Crystal & Symmetry & Case & Method & Remark & Result \\
\hline
TaRhB3 & Cmcm & - & r2SCAN & - & ε″ (interband, 3 eV) 18; ε″ (interband, 5 eV) 9.1 \\
ordered Mg₀.₅Zn₀.₅S & P-4m2, No. 115 & manganese substitutional on magnesium (Mn_Mg) & r2SCAN with HSE06 band edges & - & charge-state transition level (+/0) referenced to the VBM 0.55 eV; charge-state transition level (+/0) under the CBM 3.26 eV \\
Ca₂AgScTe₄ & P2/m, No. 10 & p-type carriers & HSE06+SOC & - & Seebeck coefficient α for a doping density of 1e+18/cm³ at 600 K 524 μV/K; Seebeck coefficient α for a doping density of 1e+19/cm³ at 600 K 330 μV/K; Seebeck coefficient α for a doping density of 1e+20/cm³ at 600 K 157 μV/K; Seebeck coefficient α for a doping density of 1e+21/cm³ at 600 K 63 μV/K \\
Cd₂RuF₈ & C2/m, No. 12 & - & r2SCAN & - & me* along b 31 mₑ \\
Au₇Zn₃Ga & C2/m, No. 12 & - & r2SCAN & - & atomic volume 17.5 Å³ per atom \\
Ce2EuS2F4 & I4/mmm & - & r2SCAN & - & saturation magnetic polarisation Js 0.65 T; degree of spin polarisation at the Fermi energy 95 % \\
AgMgGaSe₃ & Cm, No. 8 & lithium substitutional on magnesium (Li_Mg), under the most favorable growth conditions for the defect & r2SCAN+rVV10 with HSE06 band edges & further charges may be stable & defect formation energy with EF halfway between the VBM and CBM -0.01 eV \\
Sr₂H₃I & P-3m1, No. 164 & conduction electrons & HSE06+SOC & - & (S²σ/τ)_max at T = 300 K 38 ×10¹⁰ W/(m K² s); (S²σ/τ)_max at T = 600 K 98 ×10¹⁰ W/(m K² s); (S²σ/τ)_max at T = 900 K 140 ×10¹⁰ W/(m K² s) \\
monoclinic ZrO2 & P21/c & Ge on Zr's site next to a vacancy of Zr & HSE06 & the host may rearrange around Ge_Zr–v_Zr(0) & total spin moment for q = 0 0 μ_B \\
La₅PdIn₄ & P4/mmm, No. 123 & - & r2SCAN & - & formation enthalpy -0.66 eV atom⁻¹ \\
CsRbCaCl₄ & I4mm, No. 107 & (001) biaxial strain, ε = +1.2% & r2SCAN & without LO-TO splitting & top zone-centre optical mode 269 cm^-1 \\
C₁₆H₁₂I₂ & R-3m, No. 166 & - & r2SCAN+rVV10 & - & E_hull 524 meV atom⁻¹; cohesive energy (E_coh) 4.75 eV atom⁻¹; ρ_calc 2.28 g/cc; ΔHf (incl. SOC) 0.396 eV atom⁻¹ \\
Co₂Al₂Ge & P-3m1, No. 164 & - & PBEsol & - & calculated electronic band gap 0.00 eV \\
Na2V3Br8 & R-3m & - & r2SCAN+U+rVV10 & - & atomic volume 26.9 Å³ per atom \\
Ca₂ZnS₃ & P-3m1, No. 164 & - & MACE-MPA-0 (machine-learned potential) & without LO-TO splitting & top zone-centre optical mode 327 cm^-1 \\
CrB-type ZrNi & - & - & r2SCAN & - & Zr-site Vzz 2.42 ×10²¹ V/m²; EFG asymmetry (Zr) 0.93; abs(CQ) for Zr 10.3 MHz; Zr NQR frequency ν_NQR (highest line) 2.75 MHz; Ni-site Vzz 4.89 ×10²¹ V/m²; EFG asymmetry (Ni) 0.64 \\